Simulation summary

Q: What does r2SCAN meta-GGA give for Sc3PTe (P21/m, #11)?
A: The formation energy from the elements is -1.24 eV per atom.

Task: estimate the rSCAN result for TlPbSbBr6 (P312).
Answer: formation energy from the elements -0.99 eV per atom

Task: estimate the r2SCAN+rVV10 result for BaLa2Se4 (Pnma, #62).
Answer: formation energy from the elements -2.38 eV per atom

Task: estimate the r2SCAN+rVV10 result for AuInS2 (Pnma, #62).
Answer: formation energy from the elements -0.42 eV per atom